{"compound": "Na3AlO2(O2)", "space_group": "Imma", "method": "DFT-r2SCAN", "total magnetic moment [μB per formula unit]": 0.00}
{"compound": "CaZr2N3", "space_group": "Immm", "method": "r2SCAN+rVV10", "total magnetic moment [μB per formula unit]": 0.00}
{"compound": "VNi4As2", "space_group": "P4_2/mnm", "method": "DFT-PBE", "total magnetic moment [μB per formula unit]": 0.00}
{"compound": "Ba2VO4", "space_group": "I4/mmm", "method": "DFT (LDA)", "remark": "other calculations of this phase find no net moment", "total magnetic moment [μB per formula unit]": 0.77}
{"compound": "Ag2GeCl6", "space_group": "P-31m", "method": "r2SCAN+rVV10", "total magnetic moment [μB per formula unit]": 0.00}
{"compound": "Cd2Gd2NiPtGe4", "space_group": "C222", "method": "DFT-HSE06", "remark": "another spin order may be lower", "total magnetic moment [μB per formula unit]": 14.13}
{"compound": "L12 MnPt3", "space_group": "Pm-3m", "method": "DFT-PBEsol", "total magnetic moment [μB per formula unit]": 4.19}
{"compound": "HfSnS3", "space_group": "P2_1/m", "method": "HSE06+D3", "total magnetic moment [μB per formula unit]": 0.00}
{"compound": "Ba3Fe2RhO9", "space_group": "P6_3mc", "method": "r2SCAN+U", "total magnetic moment [μB per formula unit]": 3.0}
{"compound": "Ba2ScVO6", "space_group": "Fm-3m", "method": "DFT-r2SCAN", "total magnetic moment [μB per formula unit]": 0.00}
{"compound": "CsBaPuCl6", "space_group": "P-31c", "method": "r2SCAN+rVV10", "total magnetic moment [μB per formula unit]": 5.00}
{"compound": "HfBeGe", "space_group": "P63/mmc", "method": "DFT-r2SCAN", "total magnetic moment [μB per formula unit]": 0.00}